Simulation summary

Formula & Symmetry & Functional & Result \\
\hline
orthorhombic Zr$_{6}$Ru$_{5}$Zn & Immm, #71 & r2SCAN & nearest neighbours (Zr–Ru) 2.82 Å; nearest neighbours (Zr–Zn) 2.85 Å \\
Cs2CuCl4 & Pnma & r2SCAN+U+rVV10 & nearest neighbours (Cu–Cl) 2.22 Å; nearest neighbours (Cs–Cl) 3.43 Å \\
Fe3Rh12Ga & P4/mmm & r2SCAN & nearest neighbours (Fe–Rh) 2.63 Å; nearest neighbours (Rh–Rh) 2.66 Å; nearest neighbours (Rh–Ga) 2.68 Å \\
tetragonal Sr$_{2}$Au$_{3}$ZnGe$_{4}$ & P$\bar{4}$m2, #115 & r2SCAN & nearest neighbours (Au–Ge) 2.55 Å; nearest neighbours (Zn–Ge) 2.63 Å; nearest neighbours (Sr–Ge) 3.36 Å \\
cubic CoRhZnAl & F$\bar{4}$3m, #216 & r2SCAN & nearest neighbours (Co–Al) 2.54 Å; nearest neighbours (Co–Zn) 2.54 Å; nearest neighbours (Rh–Zn) 2.54 Å \\
orthorhombic YbInBr$_{3}$ & Cmcm, #63 & r2SCAN+rVV10 & nearest neighbours (Yb–Br) 2.85 Å; nearest neighbours (In–Br) 3.22 Å \\
tetragonal Zr$_{3}$Au$_{2}$Al & P4/mmm, #123 & r2SCAN & nearest neighbours (Zr–Al) 2.97 Å; nearest neighbours (Zr–Au) 2.98 Å \\
tetragonal CoAg$_{3}$Zn$_{4}$ & P4/mmm, #123 & r2SCAN & nearest neighbours (Co–Zn) 2.50 Å; nearest neighbours (Ag–Zn) 2.74 Å \\